Task: estimate the r²SCAN+U result for MnFeTi2O6 in P1 (at 300 K).
Answer: lattice thermal conductivity within one 100 nm grain (a) 5.1 W/(m K), lattice thermal conductivity within one 100 nm grain (b) 5.0 W/(m K) and lattice thermal conductivity within one 100 nm grain (c) 4.6 W/(m K)